When Hf2 O8 V1 W1 [Cmmm, #65] is calculated with optB88-vdW (remark: another spin order may be lower), the net magnetic moment is 3.01 μB/formula unit.

When Cl4 Ga1 Mo1 O1 [C2, #5] is calculated with TASK (remark: another spin order may be lower), the net magnetic moment is 1.00 μB per formula unit.

When Cu1 Lu3 O6 [P-1, #2] is calculated with r²SCAN+U, the total spin moment is 0.00 μB/formula unit.

When Li2 O5 Zn4 [I-4, #82] is calculated with HSE06 hybrid DFT, the total spin moment per formula unit is 0.00 μB.

We ran r2SCAN meta-GGA on CsCl-type FeRh and found that its magnetic moment is 4.41 μB per formula unit.

We ran r2SCAN meta-GGA on Be2 N3 Re2 [P-3m1, #164] and found that its net moment per formula unit is 0.00 μB.

When Cr1 O5 Pt1 Y1 [Pna2_1, #33] is calculated with r²SCAN+U, the total spin moment is 0.00 μB/formula unit.

When Mn1 S2 [P-3m1, #164] is calculated with mBEEF (remark: other calculations of this phase find no net moment), the magnetic moment is 3.0 μB/formula unit.

We ran r²SCAN+rVV10 on Cd2 Cs1 Se3 [C2, #5] and found that its net moment per formula unit is 0.00 μB.

When zinc-blende GdO is calculated with r2SCAN meta-GGA (remark: not the ground state), the magnetic moment is 7.92 μB per formula unit.

We ran r2SCAN meta-GGA on Na2CrGe3O9 [P1] (remark: another spin order may be lower) and found that its magnetic moment is 2.00 μB per formula unit.

When Li1 N4 Ta3 [Pm-3m, #221] is calculated with r2SCAN meta-GGA, the magnetic moment is 0.00 μB per formula unit.